Task: estimate the r²SCAN result for beta-mercury tetraborate.
Answer: low-frequency dielectric constant 13.1

In experiments on Hf3AlN (phase not stated), the bulk modulus is 149 GPa (ceramic).
Task: estimate the r²SCAN result for Hf3AlN (Cmcm, no. 63).
Answer: bulk modulus 163 GPa

Task: estimate the r²SCAN+rVV10 result for CuPS3 (R-3, no. 148).
Answer: μ_0M 0.12 T and spin polarisation P(E_F) -55 %

Task: estimate the r²SCAN result for Au3GaAl2 (P21/m, no. 11).
Answer: bulk modulus 112 GPa

Q: What does HSE06 + SOC give for electrons in Cd4ZnTe5 (R3m)?
A: The 300 K Seebeck coefficient when doped to 1e+18 carriers per cubic centimeter is -211 uV/K, the 300 K Seebeck coefficient when doped to 1e+19 carriers per cubic centimeter is -71 uV/K and the 300 K Seebeck coefficient when doped to 1e+20 carriers per cubic centimeter is -18 uV/K.

Task: estimate the r²SCAN result for LuAuAl (P-62m, no. 189).
Answer: average volume per atom 19.8 Å^3/atom

Q: What does r²SCAN + SOC give for MgSnVF6 (P-31c)?
A: The magnetic anisotropy constant K is 0.019 MJ/m³, the magnetic anisotropy energy (MAE) is 0.015 meV per magnetic atom and the spin magnetization is 0.28 T.

Q: What does r²SCAN + SOC give for hole carriers in Ge7Si25 (P1, no. 1) (remark: The undoped crystal's own electrons and holes change the coefficient by 10 μV/K or more up to 10¹⁹ per cm³ at 900 K, and the second set's often at heavier doping and lower temperature too. Those values hang on the gap, and on giving electrons and holes the same relaxation time. r2SCAN usually makes a gap too narrow. HSE06 gives these bands a gap of 1.04 eV)?
A: The maximum PF/τ at 300 K is 13 ×10¹⁰ W/(m K² s), the maximum PF/τ at 600 K is 37 ×10¹⁰ W/(m K² s) and the maximum PF/τ at 900 K is 62 ×10¹⁰ W/(m K² s).

Q: What does HSE06 give for KNa2CrH6 (P21/c, no. 14)?
A: The calculated lowest direct bandgap is 4.10 eV.

Q: What does r²SCAN+rVV10 give for RbSr2LaBr8 (P2/m, no. 10)?
A: The calculated E_g is 3.92 eV.

Task: estimate the r²SCAN result for CsIr(SO4)2 (C2/m).
Answer: calculated lowest direct bandgap 2.22 eV and bandgap calculated with spin–orbit coupling (SOC) 2.17 eV

Q: What does r²SCAN give for Ba6Ag2In (Immm, no. 71)?
A: The μ_0M is 0.003 T and the spin polarisation P(E_F) is -18 %.

Q: What does r²SCAN give for Zr5Ru3 (P4/mmm, no. 123)?
A: The wavenumber of the lowest-lying optical phonon at the Brillouin zone centre (negative if imaginary) is 62.00 1/cm.

Q: What does r²SCAN + SOC give for Ag2UO2(SeO3)2 (P21/c, no. 14)?
A: The VB spin splitting is 0.00 meV, the valence-band linear Rashba/Dresselhaus spin-splitting coefficient is 0.00 eV Å, the spin-splitting energy ΔE (CB) is 0.00 meV and the spin-splitting coefficient α for conduction electrons is 0.00 eV Å.

Q: What does r²SCAN give for Ba2In2O5 (P4/mmm)?
A: The electron Fröhlich coupling constant is 1.75, the polaron binding energy E_pol (electron) is 71 meV, the electron polaron effective mass is 0.31 m₀, the Fröhlich coupling constant α for holes is 4.06, the polaron binding energy for holes is 169 meV and the effective LO phonon energy ħω_LO is 40 meV.

Q: What does r²SCAN give for ZrNbMoN5 (C2/m) (no spin)?
A: The theoretical density is 5.62 g/cm^3 and the atomisation energy per atom is 6.05 eV/atom.

Q: What does mBEEF give for BaPtSn2Si (I4mm)?
A: The average DOS within approximately ±0.4 eV of the Fermi level is 0.306 states/eV per atom and the alloy formation enthalpy from the I4mm parent compounds BaPtSn3 and BaPtSi3 is 40.24 meV/atom.

Q: What does PET-MAD-S 1.6 (machine-learned potential) give for Hf6W3PdAu2 (Cmmm, no. 65)?
A: The arithmetic mean of the Voigt and Reuss shear moduli is 56.13 GPa, the E_Hill is 148.9 GPa, the highest Γ-point phonon frequency of the simulation cell is 170.8 1/cm, the alloy formation enthalpy from the P4/mmm parent compounds Hf2WPd and Hf2WAu is 1.303 meV/atom, the polycrystalline Poisson's ratio ν (Hill average) is 0.326 and the aggregate compressional wave velocity V_P is 3.708 km/s.

Task: estimate the r²SCAN result for glassy C28Si72 (2.301 g/cm3) (remark: a learned potential made the glass).
Answer: static dielectric constant 15.773

Task: estimate the r²SCAN+rVV10 result for CsSn2Cl5 (I4/mcm).
Answer: energy above hull (E_hull) 0.0 meV/atom, atomisation energy per atom 3.33 eV/atom, theoretical density 3.78 g/cm^3 and heat of formation with spin-orbit effects included -1.539 eV/atom

Task: estimate the HSE06 result for K2CoF2Br2 (C2/m) (remark: doubtful: two programs disagree under PBEsol).
Answer: calculated E_g 4.71 eV

Q: What does r²SCAN+rVV10 give for lanthanum oxide iodide (LaOI) (P4/nmm, no. 129)?
A: The La 5d orbital occupancy per atom is 1.3, the DOS-weighted average of E − E_VBM over occupied La 5d states is -2.51 eV, the La 4f orbital occupancy per atom is 0.2, the DOS-weighted average of E − E_VBM over occupied La 4f states is -1.64 eV, the O 2p orbital occupancy per atom is 4.7 and the DOS-weighted average of E − E_VBM over occupied O 2p states is -2.23 eV.

Task: estimate the r²SCAN+rVV10 result for amorphous Si62Al26Li12 oxide (remark: a learned potential made the glass; this method failed its lab check; its conductivities tend to be low).
Answer: harmonic Allen-Feldman heat conductivity at 300 K 1.02 W m⁻¹ K⁻¹ and thermal diffusivity (300 K) 0.535 mm²/s

Task: estimate the r²SCAN+U+rVV10 result for NaLiFeCl5 (C2/c, no. 15).
Answer: energy above hull (E_hull) 63 meV/atom and theoretical density 2.29 g/cm^3

Q: What does r²SCAN give for the (010) surface of wurtzite-stannite Cu2HgGeS4 (Pmn21) (ending in 2 S over 2 Cu, from the bulk band edges)?
A: The valence band maximum below the vacuum level is 5.16 eV.

Q: What does r²SCAN give for Gd2Zn2SbAsO2 (P4mm, no. 99)?
A: The effective DOS N_v (T = 300 K) is 9.8e+19 per cm³, the energy separation to the next valence band of the same spin is 0.00 eV and the energy offset to the valence-band maximum of the other spin channel is 0.01 eV.

Q: What does r²SCAN+rVV10 give for the 119Sn Mössbauer spectrum of RbBiSn2Cl8 (P-1, no. 2)?
A: The tin isomer shift referenced to SnO2 or CaSnO3 is 3.88 mm/s, the Sn quadrupole splitting is 1.22 mm/s, the principal component of the electric field gradient at the tin site is -14.7 ×10²¹ V/m² and the Sn-site field-gradient asymmetry parameter is 0.16.

Q: What does r²SCAN+rVV10 give for δ-Sb2Te (evaluated at temperature T = 300 K) (remark: metallic, and in good metals electrons carry most of the heat; the lattice part leaves out scattering by electrons, so may be too high)?
A: The lattice thermal conductivity is 1.9 W m⁻¹ K⁻¹, the lattice thermal conductivity without isotope scattering is 2.0 W m⁻¹ K⁻¹, the κ_ph with boundary scattering for 100 nm grains is 1.7 W m⁻¹ K⁻¹, the thermal diffusivity of the lattice is 1.5 mm²/s, the C_V per unit volume is 1.28 MJ/(m³ K) and the heat-capacity-weighted anharmonic linewidth-to-frequency ratio in percent is 2.0.

Q: What does r²SCAN give for a (110)-oriented MgCu2-type erbium dialuminide surface (ErAl termination above Al and, on the other side, Al termination above ErAl)?
A: The average surface formation energy is 1.55 J/m2 and the average of the principal surface stresses (mean of both faces, tension positive) is 0.9 N/m.

Q: What does the Bethe-Salpeter equation (on r²SCAN's bands) give for elpasolite K2NaScF6?
A: The BSE-calculated electron–hole binding energy of the lowest-lying spin-singlet exciton is 3.618 eV, the E(S_1) − E(T_1) is 223.5 meV, the polarization-maximized oscillator strength of the lowest bright excitonic transition is 0.8 per nm³, the total oscillator strength of the first bright excitonic transition is 0.83 per nm³, the energy spacing from the lowest singlet exciton (S_1) to the first nondark one is 294 meV and the E(first bright exciton) − E(S_1) is 294 meV.

Task: estimate the r²SCAN+rVV10 result for Cs5AuPoO2 (P4/mmm, no. 123).
Answer: formation enthalpy -1.18 eV/atom

Task: estimate the r²SCAN with HSE06's shift result for glassy Te48Sb33As19 (remark: a learned potential made the glass; this method failed a lab check: Tauc gap, between like materials).
Answer: calculated optical band gap (Tauc) 0.603 eV